Computed values

At the DFT-r2SCAN level, Hf3C2Sb2 (P-3m1) shows a unit cell volume (Z = 1) of 136.6 Å³.
At the DFT-PBEsol level, CsHSO4 (P21/c) shows a unit cell volume (Z = 4) of 452.6 Å³.
According to revTPSS, Nb4Fe4Sb3As (P-43m) has a unit cell volume of 199.9 Å³ and a number of atoms in the cell of 12.
According to r2SCAN+rVV10, Bi2Sn5S8 (P-3m1) has a unit cell volume (Z = 1) of 372.6 Å³.
According to DFT-PBEsol, Ta4W18SbP (P4mm) has a unit cell volume of 386.2 Å³ and a number of formula units Z of 1.
At the DFT-r2SCAN level, lanthanum(III) tungstate (La2W3O12) (C2/c) shows a unit cell volume (Z = 4) of 1034 Å³.
According to DFT-PBEsol, AgAuGa2Se4 (P2/m) has a unit cell volume of 235.3 Å³ and a number of formula units Z of 1.
According to PET-OMat-S (machine-learned potential), NiAs-type IrSn has a unit cell volume of 79.67 Å³ and a number of formula units Z of 2.
At the DFT-r2SCAN level, MgSn (Amm2) shows a unit cell volume of 287.6 Å³ and a number of formula units Z of 6.
According to PET-OMAD-S (machine-learned potential), RbHgBr3 (Pm-3m) has a unit cell volume (5 atoms) of 167.2 Å³.
At the DFT-PBEsol level, Ga7P2As3Sb2 (Cm) shows a unit cell volume of 656.0 Å³ and a number of formula units Z of 2.
According to SCAN+rVV10, Sn2PbS2I2 (C2/m) has a unit cell volume (14 atoms) of 471.0 Å³.